First-principles data

With r²SCAN, we obtain for Ti3VRh12 [P4/mmm] an ε2 at 3 eV excluding the intraband (Drude) term of 28 and an ε2 at 5 eV excluding the intraband (Drude) term of 6.3.
Calculations on LaGa4 [#74] with r²SCAN yield an ε2 at 3 eV excluding the intraband (Drude) term of 13 and an ε2 at 5 eV excluding the intraband (Drude) term of 7.6.
With r²SCAN, we obtain for Hf2MoRu5B2 [#127] an ε2 at 0.5 eV excluding the intraband (Drude) term of 5.6, an ε2 at 0.75 eV excluding the intraband (Drude) term of 9.0, an ε2 at 1 eV excluding the intraband (Drude) term of 15, an ε2 at 1.25 eV excluding the intraband (Drude) term of 26, an ε2 at 1.5 eV excluding the intraband (Drude) term of 36 and an ε2 at 2 eV excluding the intraband (Drude) term of 36.
With r²SCAN, we obtain for Ru2Al3 [#139] an ε2 at 0.5 eV excluding the intraband (Drude) term of 15, an ε2 at 0.75 eV excluding the intraband (Drude) term of 11, an ε2 at 1 eV excluding the intraband (Drude) term of 3.1, an ε2 at 1.25 eV excluding the intraband (Drude) term of 8.2, an ε2 at 1.5 eV excluding the intraband (Drude) term of 11 and an ε2 at 2 eV excluding the intraband (Drude) term of 13.
With r²SCAN, we obtain for LaAgZnAl2 [#119] an ε2 at 3 eV excluding the intraband (Drude) term of 10 and an ε2 at 5 eV excluding the intraband (Drude) term of 8.2.
With r²SCAN, we obtain for SrMg3Rh [#11] an ε2 at 0.5 eV excluding the intraband (Drude) term of 76, an ε2 at 0.75 eV excluding the intraband (Drude) term of 51, an ε2 at 1 eV excluding the intraband (Drude) term of 35, an ε2 at 1.25 eV excluding the intraband (Drude) term of 26, an ε2 at 1.5 eV excluding the intraband (Drude) term of 17 and an ε2 at 2 eV excluding the intraband (Drude) term of 10.
Calculations on LuNiGa2 [#63] with r²SCAN yield an ε2 at 0.5 eV excluding the intraband (Drude) term of 45, an ε2 at 0.75 eV excluding the intraband (Drude) term of 29, an ε2 at 1 eV excluding the intraband (Drude) term of 18, an ε2 at 1.25 eV excluding the intraband (Drude) term of 22, an ε2 at 1.5 eV excluding the intraband (Drude) term of 27 and an ε2 at 2 eV excluding the intraband (Drude) term of 24.
Calculations on BaPt2Ge2 [#15] with r²SCAN yield an ε2 at 3 eV excluding the intraband (Drude) term of 9.1 and an ε2 at 5 eV excluding the intraband (Drude) term of 6.4.
Calculations on TiCo5Ga2 [I4/mmm] with r²SCAN yield an ε2 at 0.5 eV excluding the intraband (Drude) term of 33, an ε2 at 0.75 eV excluding the intraband (Drude) term of 29, an ε2 at 1 eV excluding the intraband (Drude) term of 37, an ε2 at 1.25 eV excluding the intraband (Drude) term of 32, an ε2 at 1.5 eV excluding the intraband (Drude) term of 31 and an ε2 at 2 eV excluding the intraband (Drude) term of 24.
Calculations on BaAu2Bi4 [P42/mnm] with r²SCAN+rVV10 yield an ε2 at 3 eV excluding the intraband (Drude) term of 17 and an ε2 at 5 eV excluding the intraband (Drude) term of 6.8.
Calculations on La4Zn [#139] with r²SCAN yield an ε2 at 0.5 eV excluding the intraband (Drude) term of 41, an ε2 at 0.75 eV excluding the intraband (Drude) term of 38, an ε2 at 1 eV excluding the intraband (Drude) term of 36, an ε2 at 1.25 eV excluding the intraband (Drude) term of 40, an ε2 at 1.5 eV excluding the intraband (Drude) term of 35 and an ε2 at 2 eV excluding the intraband (Drude) term of 23.
Calculations on Sr2Au3Ga5 [Ibam] with r²SCAN yield an ε2 at 3 eV excluding the intraband (Drude) term of 7.6 and an ε2 at 5 eV excluding the intraband (Drude) term of 5.7.
With r²SCAN, we obtain for LaIn2Pb [P4/mmm] an ε2 at 0.5 eV excluding the intraband (Drude) term of 73, an ε2 at 0.75 eV excluding the intraband (Drude) term of 53, an ε2 at 1 eV excluding the intraband (Drude) term of 36, an ε2 at 1.25 eV excluding the intraband (Drude) term of 32, an ε2 at 1.5 eV excluding the intraband (Drude) term of 28 and an ε2 at 2 eV excluding the intraband (Drude) term of 19.
With r²SCAN, we obtain for Rh7Sn3B2 [#65] an ε2 at 0.5 eV excluding the intraband (Drude) term of 34, an ε2 at 0.75 eV excluding the intraband (Drude) term of 28, an ε2 at 1 eV excluding the intraband (Drude) term of 37, an ε2 at 1.25 eV excluding the intraband (Drude) term of 42, an ε2 at 1.5 eV excluding the intraband (Drude) term of 41 and an ε2 at 2 eV excluding the intraband (Drude) term of 26.
With r²SCAN, we obtain for DyMn12 [#119] an ε2 at 0.5 eV excluding the intraband (Drude) term of 32, an ε2 at 0.75 eV excluding the intraband (Drude) term of 42, an ε2 at 1 eV excluding the intraband (Drude) term of 35, an ε2 at 1.25 eV excluding the intraband (Drude) term of 33, an ε2 at 1.5 eV excluding the intraband (Drude) term of 27 and an ε2 at 2 eV excluding the intraband (Drude) term of 17.
With r²SCAN, we obtain for Hf2Pd9Ag [#123] an ε2 at 3 eV excluding the intraband (Drude) term of 16 and an ε2 at 5 eV excluding the intraband (Drude) term of 7.7.
With r²SCAN+rVV10, we obtain for YScSb2 [#59] an ε2 at 0.5 eV excluding the intraband (Drude) term of 3.6, an ε2 at 0.75 eV excluding the intraband (Drude) term of 1.3, an ε2 at 1 eV excluding the intraband (Drude) term of 12, an ε2 at 1.25 eV excluding the intraband (Drude) term of 16, an ε2 at 1.5 eV excluding the intraband (Drude) term of 16 and an ε2 at 2 eV excluding the intraband (Drude) term of 14.
Calculations on SrPd4Au2 [I4/mmm] with r²SCAN yield an ε2 at 3 eV excluding the intraband (Drude) term of 11 and an ε2 at 5 eV excluding the intraband (Drude) term of 4.6.
With r²SCAN, we obtain for TaNb3N [#10] an ε2 at 3 eV excluding the intraband (Drude) term of 17 and an ε2 at 5 eV excluding the intraband (Drude) term of 12.
With r²SCAN, we obtain for MoCrRh6 [#123] an ε2 at 3 eV excluding the intraband (Drude) term of 25 and an ε2 at 5 eV excluding the intraband (Drude) term of 6.0.
With r²SCAN, we obtain for SrPtZnAl [R3m] an ε2 at 3 eV excluding the intraband (Drude) term of 2.6 and an ε2 at 5 eV excluding the intraband (Drude) term of 4.7.
Calculations on BaAgAu2 [#166] with r²SCAN yield an ε2 at 3 eV excluding the intraband (Drude) term of 8.0 and an ε2 at 5 eV excluding the intraband (Drude) term of 5.5.
Calculations on MgPdPt [#62] with r²SCAN yield an ε2 at 0.5 eV excluding the intraband (Drude) term of 64, an ε2 at 0.75 eV excluding the intraband (Drude) term of 44, an ε2 at 1 eV excluding the intraband (Drude) term of 33, an ε2 at 1.25 eV excluding the intraband (Drude) term of 29, an ε2 at 1.5 eV excluding the intraband (Drude) term of 25 and an ε2 at 2 eV excluding the intraband (Drude) term of 20.
Calculations on AgGa6Al2 [#187] with r²SCAN yield an ε2 at 0.5 eV excluding the intraband (Drude) term of 314, an ε2 at 0.75 eV excluding the intraband (Drude) term of 116, an ε2 at 1 eV excluding the intraband (Drude) term of 75, an ε2 at 1.25 eV excluding the intraband (Drude) term of 53, an ε2 at 1.5 eV excluding the intraband (Drude) term of 34 and an ε2 at 2 eV excluding the intraband (Drude) term of 14.
With r²SCAN+rVV10, we obtain for Cu2VSe4 [#111] an ε2 at 0.5 eV excluding the intraband (Drude) term of 7.5, an ε2 at 0.75 eV excluding the intraband (Drude) term of 3.2, an ε2 at 1 eV excluding the intraband (Drude) term of 0.45, an ε2 at 1.25 eV excluding the intraband (Drude) term of 2.3, an ε2 at 1.5 eV excluding the intraband (Drude) term of 2.5 and an ε2 at 2 eV excluding the intraband (Drude) term of 7.6.
Calculations on Pd5Bi2Se2 [#12] with r²SCAN yield an ε2 at 0.5 eV excluding the intraband (Drude) term of 48, an ε2 at 0.75 eV excluding the intraband (Drude) term of 43, an ε2 at 1 eV excluding the intraband (Drude) term of 33, an ε2 at 1.25 eV excluding the intraband (Drude) term of 27, an ε2 at 1.5 eV excluding the intraband (Drude) term of 25 and an ε2 at 2 eV excluding the intraband (Drude) term of 19.
Calculations on Ba2Pd4Ge3As [#115] with r²SCAN yield an ε2 at 0.5 eV excluding the intraband (Drude) term of 72, an ε2 at 0.75 eV excluding the intraband (Drude) term of 42, an ε2 at 1 eV excluding the intraband (Drude) term of 30, an ε2 at 1.25 eV excluding the intraband (Drude) term of 30, an ε2 at 1.5 eV excluding the intraband (Drude) term of 24 and an ε2 at 2 eV excluding the intraband (Drude) term of 11.
With r²SCAN, we obtain for Zr3SbN [Cmcm] an ε2 at 0.5 eV excluding the intraband (Drude) term of 58, an ε2 at 0.75 eV excluding the intraband (Drude) term of 44, an ε2 at 1 eV excluding the intraband (Drude) term of 33, an ε2 at 1.25 eV excluding the intraband (Drude) term of 27, an ε2 at 1.5 eV excluding the intraband (Drude) term of 29 and an ε2 at 2 eV excluding the intraband (Drude) term of 19.
With r²SCAN+rVV10, we obtain for Ag3Te2Cl2 [#12] an ε2 at 3 eV excluding the intraband (Drude) term of 5.0 and an ε2 at 5 eV excluding the intraband (Drude) term of 6.3.
With r²SCAN, we obtain for CoGa4 [#166] an ε2 at 0.5 eV excluding the intraband (Drude) term of 25, an ε2 at 0.75 eV excluding the intraband (Drude) term of 27, an ε2 at 1 eV excluding the intraband (Drude) term of 28, an ε2 at 1.25 eV excluding the intraband (Drude) term of 27, an ε2 at 1.5 eV excluding the intraband (Drude) term of 28 and an ε2 at 2 eV excluding the intraband (Drude) term of 33.
Calculations on Sr2InGa4Al3 [P-4m2] with r²SCAN yield an ε2 at 0.5 eV excluding the intraband (Drude) term of 29, an ε2 at 0.75 eV excluding the intraband (Drude) term of 25, an ε2 at 1 eV excluding the intraband (Drude) term of 14, an ε2 at 1.25 eV excluding the intraband (Drude) term of 14, an ε2 at 1.5 eV excluding the intraband (Drude) term of 24 and an ε2 at 2 eV excluding the intraband (Drude) term of 31.
Calculations on Fr2ScTe3 [Cmcm] with r²SCAN+rVV10 yield an ε2 at 3 eV excluding the intraband (Drude) term of 3.7 and an ε2 at 5 eV excluding the intraband (Drude) term of 4.5.